Calculated properties

formula, space group, method, Sommerfeld parameter γ [mJ/(mol K²)]
Ti2V4CN5, P3m1, PBEsol+DMFT, 23.32